## tetragonal Ag$_2$PdZr (I4/mmm)
DFT (LDA) results
remark: without LO-TO splitting
top zone-centre optical mode: 215 1/cm

## tetragonal Hf$_4$InRh$_5$ (P4/mmm)
DFT-r2SCAN results
mean net atomic charge of Hf from Bader analysis: 1.65 e
mean net atomic charge of Rh from Bader analysis: -1.41 e
mean net atomic charge of In from Bader analysis: 0.47 e

## LiCu2Se2 (P-3m1)
DFT-r2SCAN results
450 nm reflectance: 15 %
550 nm reflectance: 10 %
633 nm reflectance: 9 %
650 nm reflectance: 7 %

## BaMgOPo (P63mc), +2% biaxial strain in the (0001) plane
PET-MAD-S 1.6 (machine-learned potential) results
cell volume per atom: 28.8 Å^3/atom

## triclinic Bi$_4$O$_{11}$V$_2$ (P$\bar{1}$), hole transport
HSE06 with spin–orbit coupling results
Seebeck coefficient at 900 K and a carrier concentration of 1e+18 cm⁻³: 773 μV K⁻¹
Seebeck coefficient at 900 K and a carrier concentration of 1e+19 cm⁻³: 574 μV K⁻¹
Seebeck coefficient at 900 K and a carrier concentration of 1e+20 cm⁻³: 376 μV K⁻¹
Seebeck coefficient at 900 K and a carrier concentration of 1e+21 cm⁻³: 181 μV K⁻¹

## tetragonal Pt$_5$Ru (P4/mmm)
DFT-r2SCAN results
mean net atomic charge of Ru from Bader analysis: 0.42 e
mean net atomic charge of Pt from Bader analysis: -0.08 e

## Ag6SnF12 (R-3)
DFT-r2SCAN results
remark: may be too low, without LO-TO splitting
phonon cutoff frequency: 558 1/cm

## Si$_{36}$C$_{40}$N$_{24}$ glass (2.122 g/cc)
r2SCAN+rVV10 results
remark: a learned potential made the glass
amorphous limit of thermal conductivity (Cahill–Pohl) at 300 K: 1.3 W/mK
high-temperature k$_{min}$ from the Cahill model: 1.8 W/mK
longitudinal speed of sound: 8.71 km s⁻¹
v$_T$: 5.07 km s⁻¹

## CaGaN (P4/nmm), electrons
r2SCAN with spin–orbit coupling results
remark: The undoped crystal's own electrons and holes change the coefficient by 10 μV/K or more up to 10²¹ per cm³ at 300 K, up to 10²¹ at 600 K and up to 10²¹ at 900 K, and the second set's often at heavier doping and lower temperature too. Those values hang on the overlap, and on giving electrons and holes the same relaxation time. r2SCAN can close a real gap. HSE06 gives these bands no gap
Seebeck coefficient at 600 K and a carrier concentration of 1e+18 cm⁻³: -11 μV K⁻¹
Seebeck coefficient at 600 K and a carrier concentration of 1e+19 cm⁻³: -11 μV K⁻¹
Seebeck coefficient at 600 K and a carrier concentration of 1e+20 cm⁻³: -11 μV K⁻¹
Seebeck coefficient at 600 K and a carrier concentration of 1e+21 cm⁻³: -10 μV K⁻¹

## NaCl-type thorium monosulfide
DFT-r2SCAN results
unscreened intraband plasma energy: 5.83 eV
ħω of the lowest plasmon: 13.59 eV
localized surface plasmon resonance quality factor −ε$_1$/ε$_2$ at 633 nm: 2.2
solar absorptance at zero transmittance: 27 %
daylight transmittance of a 10 nm film: 57 %
mean imaginary dielectric constant ε₂ due to interband transitions at wavelengths of 800 to 2500 nm: 28

## tetragonal BiCa$_2$InN (P4/mmm)
DFT-r2SCAN results
total DOS at the Fermi energy calculated with SOC: 0.18 per eV per atom

## AgGeF6 (P-1)
derived from the RPA on the spins' coupling (on r2SCAN+U's orbitals) results
remark: too small to rank the orders
ΔE$_{RPA}$ = E(FM) − E(lowest antiparallel order): 0.0 meV per magnetic atom

## monoclinic C$_2$H$_6$O$_6$ (P2$_1$/c)
DD-RSH-CAM results
computed minimum vertical band gap: 8.664 eV

## SrHfZr2N4 (R3m)
DFT-r2SCAN results
zz component of the Sr electric-field-gradient tensor in its principal axis system: -13.2 ×10²¹ V/m²
asymmetry parameter of the electric field gradient at Sr: 0.00
magnitude of e²qQ/h at the Sr site: 97.3 MHz
highest Sr NQR frequency: 16.2 MHz
zz component of the Hf electric-field-gradient tensor in its principal axis system: 7.66 ×10²¹ V/m²
asymmetry parameter of the electric field gradient at Hf: 0.00

## K3AgCu2F9 (P-1)
r2SCAN+U results
E$_{form}$: -2.28 eV per atom

## rhombohedral chromium sesquisulfide (R$\bar{3}$c)
DFT-r2SCAN results
E$_{form}$: -1.04 eV per atom
measured: Cr2S3 (phase not stated): formation enthalpy -432.3 kJ/mol (298.15 K)